{"formula": "MgNa2Si5O12 pyroxene", "xc": "r2SCAN", "frequency of the strongest IR mode [cm-1]": 993, "integrated intensity of the strongest infrared absorption band [km/mol]": 2025, "total infrared absorption intensity [km/mol]": 14922, "frequency of the highest polar LO mode [cm-1]": 1193}
{"formula": "ZnGd2O4", "sg": "C2/m", "xc": "r2SCAN and HSE06", "frequency of the strongest IR mode [cm-1]": 210, "integrated intensity of the strongest infrared absorption band [km/mol]": 942, "total infrared absorption intensity [km/mol]": 4896, "frequency of the highest polar LO mode [cm-1]": 740}
{"formula": "ZrSrSi2O7", "sg": "P2_1/c", "xc": "r2SCAN", "frequency of the strongest IR mode [cm-1]": 944, "integrated intensity of the strongest infrared absorption band [km/mol]": 1891, "total infrared absorption intensity [km/mol]": 10208, "frequency of the highest polar LO mode [cm-1]": 1118}
{"formula": "rock salt MgSe", "xc": "r2SCAN", "frequency of the strongest IR mode [cm-1]": 182, "integrated intensity of the strongest infrared absorption band [km/mol]": 921, "total infrared absorption intensity [km/mol]": 921, "frequency of the highest polar LO mode [cm-1]": 314}
{"formula": "SnCr2MgSe6", "sg": "R3", "xc": "r2SCAN and HSE06", "frequency of the strongest IR mode [cm-1]": 268, "integrated intensity of the strongest infrared absorption band [km/mol]": 712, "total infrared absorption intensity [km/mol]": 2740, "frequency of the highest polar LO mode [cm-1]": 286}
{"formula": "W2ScYN6", "sg": "C2/c", "xc": "r2SCAN", "frequency of the strongest IR mode [cm-1]": 730, "integrated intensity of the strongest infrared absorption band [km/mol]": 5224, "total infrared absorption intensity [km/mol]": 18634, "frequency of the highest polar LO mode [cm-1]": 1054}
{"formula": "MgKP", "sg": "P4/nmm", "xc": "r2SCAN", "frequency of the strongest IR mode [cm-1]": 274, "integrated intensity of the strongest infrared absorption band [km/mol]": 817, "total infrared absorption intensity [km/mol]": 1069, "frequency of the highest polar LO mode [cm-1]": 365}
{"formula": "ZnLa2BaS5", "sg": "I4/mcm", "xc": "r2SCAN", "frequency of the strongest IR mode [cm-1]": 131, "integrated intensity of the strongest infrared absorption band [km/mol]": 1637, "total infrared absorption intensity [km/mol]": 4443, "frequency of the highest polar LO mode [cm-1]": 388}
{"formula": "Ba2ZnB2O6", "sg": "R-3m", "xc": "r2SCAN", "frequency of the strongest IR mode [cm-1]": 1209, "integrated intensity of the strongest infrared absorption band [km/mol]": 5304, "total infrared absorption intensity [km/mol]": 8332, "frequency of the highest polar LO mode [cm-1]": 1323}
{"formula": "Cu2SrO3", "sg": "Cmmm", "xc": "PBEsol+U", "frequency of the strongest IR mode [cm-1]": 506, "integrated intensity of the strongest infrared absorption band [km/mol]": 1192, "total infrared absorption intensity [km/mol]": 3244, "frequency of the highest polar LO mode [cm-1]": 655}
{"formula": "SnZn2GeAs4", "sg": "I-4", "xc": "r2SCAN", "frequency of the strongest IR mode [cm-1]": 257, "integrated intensity of the strongest infrared absorption band [km/mol]": 461, "total infrared absorption intensity [km/mol]": 1218, "frequency of the highest polar LO mode [cm-1]": 268}
{"formula": "LiSbF4", "sg": "P2_13", "xc": "r2SCAN", "frequency of the strongest IR mode [cm-1]": 520, "integrated intensity of the strongest infrared absorption band [km/mol]": 480, "total infrared absorption intensity [km/mol]": 2056, "frequency of the highest polar LO mode [cm-1]": 646}
{"formula": "Ba2V3O9H", "sg": "P2_1/m", "xc": "r2SCAN+U and HSE06", "frequency of the strongest IR mode [cm-1]": 3296, "integrated intensity of the strongest infrared absorption band [km/mol]": 2630, "total infrared absorption intensity [km/mol]": 13510, "frequency of the highest polar LO mode [cm-1]": 3323}
{"formula": "Al4BaS7", "sg": "Pmn2_1", "xc": "r2SCAN", "frequency of the strongest IR mode [cm-1]": 424, "integrated intensity of the strongest infrared absorption band [km/mol]": 746, "total infrared absorption intensity [km/mol]": 5422, "frequency of the highest polar LO mode [cm-1]": 554}
{"formula": "MnNa3F6", "sg": "P2_1/c", "xc": "r2SCAN+U and HSE06", "frequency of the strongest IR mode [cm-1]": 539, "integrated intensity of the strongest infrared absorption band [km/mol]": 381, "total infrared absorption intensity [km/mol]": 1977, "frequency of the highest polar LO mode [cm-1]": 640}
{"formula": "ZnCd2S3", "sg": "Imm2", "xc": "r2SCAN", "frequency of the strongest IR mode [cm-1]": 235, "integrated intensity of the strongest infrared absorption band [km/mol]": 555, "total infrared absorption intensity [km/mol]": 1686, "frequency of the highest polar LO mode [cm-1]": 325}
{"formula": "CsKNiC4N4", "sg": "C2/c", "xc": "r2SCAN", "frequency of the strongest IR mode [cm-1]": 2161, "integrated intensity of the strongest infrared absorption band [km/mol]": 325, "total infrared absorption intensity [km/mol]": 1310, "frequency of the highest polar LO mode [cm-1]": 2168}